Computed values

formula; symmetry; theory; result
tetragonal Cs₂N₃I; P4/mbm, no. 127; r2SCAN+rVV10; "Vzz at the Cs nucleus 0.30 ×10²¹ V/m²; EFG asymmetry parameter η at the Cs site 0.00; magnitude of e²qQ/h at the Cs site 0.025 MHz; highest nuclear quadrupole resonance frequency of cesium 0.005 MHz; Vzz at the I nucleus 2.17 ×10²¹ V/m²; EFG asymmetry parameter η at the I site 0.15"
tetragonal Sc₂Cs₂Sb₂S; I4/mmm, no. 139; r2SCAN+rVV10; "Vzz at the S nucleus -0.74 ×10²¹ V/m²; EFG asymmetry parameter η at the S site 0.00; magnitude of e²qQ/h at the S site 1.25 MHz; highest nuclear quadrupole resonance frequency of sulfur 0.623 MHz"